Simulation summary

Task: estimate the r²SCAN result for hole self-trapping in BaMg₅As₄ (#164) (remark: no self-trapped carrier was found).
Answer: trapping energy 0.00 eV